DFT results

compound	case	theory	remark	total spin moment for q = -3 [μB]
monoclinic HfO2	complex of a N substitutional on O and a Sn substitutional on Hf	DFT-HSE06	some electrons of N_O–Sn_Hf(-3) may be the host's own	0